Calculated properties

Crystal & Symmetry & Case & Functional & Remark & Result \\
\hline
monoclinic Zn$_{11}$FeHf & #12 & - & r²SCAN & - & states at Fermi level with spin-orbit coupling 0.29 per eV per atom; cohesive energy with spin-orbit coupling 2.14 eV/atom \\
tetragonal VNdSbO & #129 & - & r²SCAN & - & density 6.76 g/cm³ \\
film of PtSb(10$\bar{1}$1) on ScPdSb(100) & - & - & r2SCAN+rVV10 & - & shortest distance across 2.57 Å; interface dipole 1.08 eV \\
(UO2)2(C2O4)(OH)2·2H2O & P-1 & - & r2SCAN + spin-orbit coupling & - & valence spin splitting 0.00 meV; valence spin splitting coefficient α 0.00 eV Å; conduction spin splitting 0.00 meV; conduction spin splitting coefficient α 0.00 eV Å \\
rhombohedral Pt$_2$NaTe$_3$ & #166 & - & r²SCAN & without LO-TO splitting & highest zone-center phonon frequency 184 cm⁻¹ \\
tetragonal BaSr$_2$BN$_3$ & #123 & - & r²SCAN & - & volume 19.1 Å³ per atom \\
monoclinic bismuth metaphosphate (BiP$_3$O$_9$) & #14 & - & r²SCAN & - & bulk over shear modulus 2.39; longitudinal sound speed 4.72 km/s; transverse sound speed 2.44 km/s; mean sound speed 2.73 km/s; Debye temperature 345 K; minimum lattice thermal conductivity 0.96 W/(m K) \\
RuRh2Ge4 & C2/m & - & r²SCAN & - & elastic constant (C11) 218 GPa; elastic constant (C12) 92.7 GPa; elastic constant (C13) 74.5 GPa; elastic constant (C22) 157 GPa; elastic constant (C23) 98.1 GPa; elastic constant (C33) 266 GPa \\
tetragonal Al$_4$Ni$_{15}$Hf & #123 & - & r²SCAN & metallic, and in good metals electrons carry most of the heat & bulk over shear modulus 2.01; longitudinal sound speed 6.24 km/s; transverse sound speed 3.41 km/s; mean sound speed 3.81 km/s; Debye temperature 505 K; minimum lattice thermal conductivity 1.4 W/(m K) \\
(001)-oriented tetragonal Sn$_2$Ag$_2$Sr surface & #139 & outermost layer half a layer of Ag, subsurface Sn & r²SCAN & - & work function 4.29 eV \\
6H-zinc sulfide & - & S vacancy, Wyck. 2b, frac. coords. 1/3 2/3 0.29 & r2SCAN with HSE06 band edges & - & zero phonon line (hole capture at charge +1) 2.04 eV; relaxation energy (hole capture at charge +1) 1.14 eV; mean phonon energy (hole capture at charge +1) 18 meV; lower bound on the Huang Rhys factor (hole capture at charge +1) 64.6; classical barrier to nonradiative capture (hole capture at charge +1) 0.18 eV; emission peak if radiative (hole capture at charge +1) 0.90 eV \\
zincblende gallium arsenide & #216 & As vacancy adjacent to As-site Se & HSE06 & Se_As–v_As(-2) can rearrange into a lower defect; Se_As–v_As can rearrange into a lower defect & net spin moment (charge -2) 0 μB \\